First-principles data

According to r²SCAN, the Lu_{Mg} defect in chalcopyrite MgSiAs₂ (1 out of 16) has a substitution energy of 0.7 eV.
At the HSE06 level, Cl substituting for Se in La6As3TeSe2 in P-1 (1 in 6) (remark: doubtful: it includes the strain energy of another functional's geometry) shows a substitution energy of 0.8 eV.
According to PBEsol, Sn substituting for Ti (site 3 of 3) in Cr2Ti3CN4 in R3m (1 in 12) has a substitution energy of 6.5 eV.
According to MACE-MPA-0 (machine-learned potential), the Pd_{Si} defect in Heusler MnCo₂Si in Fm3̄m, No. 225 (1 out of 8) has a substitution energy of 2.3 eV.
At the PET-OMAD-S (machine-learned potential) level, the Zr_{Ta} defect in TiTaNbRh in F4̄3m, No. 216 (1 out of 8) shows a substitution energy of 0.1 eV.
According to r²SCAN, the Sb_{Si} defect in Sn₂GeSi in P6̄m2, No. 187 (1 out of 8) (remark: doubtful) has a substitution energy of 0.4 eV.
According to SevenNet-0 (machine-learned potential), the I_{Se} defect (site 2 of 4) in Pb₇Se₄Te₃ in Cm, No. 8 (1 out of 12) has a substitution energy of -0.1 eV.
At the PBEsol level, the N_{O} defect (next to 2 Ti and 1 V) in WTi₂VO₈ in Cmmm, No. 65 (1 out of 16) (remark: not the ground state) shows a substitution energy of 3.1 eV.